Calculated properties

Measurements on VO2 (P21/c) find a heat capacity of 14.2 cal/(mol K) (298 K). Measurements on VO2 (alpha, monoclinic, P21/c) find a standard entropy of 51.5 J/(mol K) (298 K). When VO2 [C2, monoclinic] (element: V) is calculated with harmonic phonons in HSE06 (with PBEsol+U's Born charges), the upper-to-lower edge frequency ratio of the lowest phonon band gap (HSE06, 1 if no gap) is 1.09, the ZPE (HSE06) is 78.2 meV per atom, the S_vib (298 K, HSE06) is 46.5 J/(mol K), the HSE06 harmonic constant-volume heat capacity CV at 298 K is 53.1 J/(mol K), the mean vibration frequency ⟨ω⟩ of vanadium atoms at the HSE06 level is 338 1/cm and the HSE06-calculated mean force constant of the vanadium sublattice is 454 N/m.

When PbZrO3 [R3m, rhombohedral] (element: Zr) is calculated with harmonic phonons in HSE06 (as a correction to r2SCAN's), the upper-to-lower edge frequency ratio of the lowest phonon band gap (HSE06, 1 if no gap) is 1.1, the ZPE (HSE06) is 52.4 meV per atom, the S_vib (298 K, HSE06) is 135.0 J/(mol K), the HSE06 harmonic constant-volume heat capacity CV at 298 K is 103.5 J/(mol K), the mean vibration frequency ⟨ω⟩ of zirconium atoms at the HSE06 level is 227 1/cm and the HSE06-calculated mean force constant of the zirconium sublattice is 341 N/m.

When GaCrO3 [C2/m] (element: Ga) is calculated with harmonic phonons in HSE06 (as a correction to r2SCAN's, with PBEsol+U's Born charges), the upper-to-lower edge frequency ratio of the lowest phonon band gap (HSE06, 1 if no gap) is 1, the ZPE (HSE06) is 77.8 meV per atom, the S_vib (298 K, HSE06) is 76.0 J/(mol K), the HSE06 harmonic constant-volume heat capacity CV at 298 K is 88.0 J/(mol K), the mean vibration frequency ⟨ω⟩ of gallium atoms at the HSE06 level is 258 1/cm and the HSE06-calculated mean force constant of the gallium sublattice is 373.7 N/m.

When Li2O (Fm-3m) is measured, the standard entropy is 37.6 J/(mol K) (298 K) and the heat capacity is 54.1 J/(mol K) (298 K). We ran harmonic phonons in HSE06 (as a correction to r2SCAN's) on Li2O [P42/mnm, tetragonal] (element: O) and found that its upper-to-lower edge frequency ratio of the lowest phonon band gap (HSE06, 1 if no gap) is 1, its ZPE (HSE06) is 80.0 meV per atom, its S_vib (298 K, HSE06) is 40.2 J/(mol K), its HSE06 harmonic constant-volume heat capacity CV at 298 K is 52.2 J/(mol K), its HSE06 oxygen phonon band center is 382 1/cm and its HSE06-calculated mean force constant of the oxygen sublattice is 161 N/m.

We ran harmonic phonons in HSE06 (as a correction to r2SCAN's) on Li3NbO4 [Pmn21, orthorhombic] (element: Li) and found that its upper-to-lower edge frequency ratio of the lowest phonon band gap (HSE06, 1 if no gap) is 1.1, its ZPE (HSE06) is 75.0 meV per atom, its S_vib (298 K, HSE06) is 129.6 J/(mol K), its HSE06 harmonic constant-volume heat capacity CV at 298 K is 144.8 J/(mol K), its mean vibration frequency ⟨ω⟩ of lithium atoms at the HSE06 level is 401 1/cm and its HSE06-calculated mean force constant of the lithium sublattice is 69 N/m.

When SrV2O4 [C2221, orthorhombic] (element: Sr) is calculated with harmonic phonons in HSE06 (with PBEsol+U's Born charges), the upper-to-lower edge frequency ratio of the lowest phonon band gap (HSE06, 1 if no gap) is 1, the ZPE (HSE06) is 65.2 meV per atom, the S_vib (298 K, HSE06) is 124.6 J/(mol K), the HSE06 harmonic constant-volume heat capacity CV at 298 K is 135.8 J/(mol K), the mean vibration frequency ⟨ω⟩ of strontium atoms at the HSE06 level is 169 1/cm and the HSE06-calculated mean force constant of the strontium sublattice is 173 N/m.

We ran harmonic phonons in HSE06 (as a correction to r2SCAN's) on Na3NbO4 [I-43m, cubic] (element: O) and found that its upper-to-lower edge frequency ratio of the lowest phonon band gap (HSE06, 1 if no gap) is 1.03, its ZPE (HSE06) is 60.0 meV per atom, its S_vib (298 K, HSE06) is 166.4 J/(mol K), its HSE06 harmonic constant-volume heat capacity CV at 298 K is 160.0 J/(mol K), its HSE06 oxygen phonon band center is 425 1/cm and its HSE06-calculated mean force constant of the oxygen sublattice is 200 N/m.

When V2P2O7 [P21/c, monoclinic] (element: V) is calculated with harmonic phonons in HSE06 (as a correction to r2SCAN's, with PBEsol+U's Born charges), the upper-to-lower edge frequency ratio of the lowest phonon band gap (HSE06, 1 if no gap) is 1.06, the ZPE (HSE06) is 93.4 meV per atom, the S_vib (298 K, HSE06) is 169 J/(mol K), the HSE06 harmonic constant-volume heat capacity CV at 298 K is 178 J/(mol K), the mean vibration frequency ⟨ω⟩ of vanadium atoms at the HSE06 level is 233 1/cm and the HSE06-calculated mean force constant of the vanadium sublattice is 191 N/m.

When BaSb2B2O7 [R32] is calculated with harmonic phonons in HSE06 (as a correction to r2SCAN's), the upper-to-lower edge frequency ratio of the lowest phonon band gap (HSE06, 1 if no gap) is 1.26, the ZPE (HSE06) is 85.1 meV per atom, the S_vib (298 K, HSE06) is 235 J/(mol K) and the HSE06 harmonic constant-volume heat capacity CV at 298 K is 198 J/(mol K).

Experimentally, Li2TiO3 (C2/c) has a standard entropy of 91.8 J/(mol K) (298.15 K) and a heat capacity of 109.9 J/(mol K) (298.15 K). We ran harmonic phonons in HSE06 (as a correction to r2SCAN's) on Li2TiO3 [C2/m, monoclinic] (element: Ti) and found that its upper-to-lower edge frequency ratio of the lowest phonon band gap (HSE06, 1 if no gap) is 1, its ZPE (HSE06) is 71.9 meV per atom, its S_vib (298 K, HSE06) is 94.8 J/(mol K), its HSE06 harmonic constant-volume heat capacity CV at 298 K is 111.0 J/(mol K), its mean vibration frequency ⟨ω⟩ of titanium atoms at the HSE06 level is 308 1/cm and its HSE06-calculated mean force constant of the titanium sublattice is 376 N/m.

We ran harmonic phonons in HSE06 (as a correction to r2SCAN's) on chalcopyrite-type NaPN2 and found that its upper-to-lower edge frequency ratio of the lowest phonon band gap (HSE06, 1 if no gap) is 1.21, its ZPE (HSE06) is 96.6 meV per atom, its S_vib (298 K, HSE06) is 56.0 J/(mol K) and its HSE06 harmonic constant-volume heat capacity CV at 298 K is 62.4 J/(mol K).